compound  symmetry  theory  largest longitudinal-mode acousto-optic figure of merit [10⁻¹⁵ s³/kg]  highest value of the Brillouin figure n⁷p²/(ρv) [10⁻⁹ m² s/kg]  pressure coefficient of the mean refractive index [10⁻³ per GPa]  max. stress optical coefficient (SOC) [per TPa]
trigonal Ba10O24P6S  P-3, no. 147  r2SCAN  1.76  62.4  5.80  2.59